Task: estimate the r²SCAN+rVV10 result for S2Sb (Fd-3m).
Answer: current spin polarisation (positive for majority spin) 0.00 %, square root of the Fermi-surface average of v_F² 4.48 10⁵ m/s, smallest principal plasma frequency 3.40 eV, resistivity–MFP product 19.8 10⁻¹⁶ Ω m², ρλ along the best axis 19.8 10⁻¹⁶ Ω m² and highest ρλ among the transport axes 19.8 10⁻¹⁶ Ω m²